Meep, on r2SCAN run on Y2MnCo2 (Immm) finished: dense-line contrast of the mask = 93.8 %, mask's best-focus shift between two pitches = 12.5 nm